DFT results

At the DFT-PBEsol level, monoclinic Sr₂SnF₈ (space group C2/m) shows a mean electron effective mass of 0.74 electron masses.
Experiment gives GdP (Fm-3m) a density of 6.668 g/cm³ (X-ray). According to DFT-r2SCAN, cubic GdP (space group Fm-3m) has a shear modulus of 61.0 GPa, a Young's modulus of 148 GPa, a Poisson ratio of 0.21, a density of 6.60 g/cm³, a hydrostatic bulk modulus of 85.2 GPa and a universal anisotropy index of 0.44.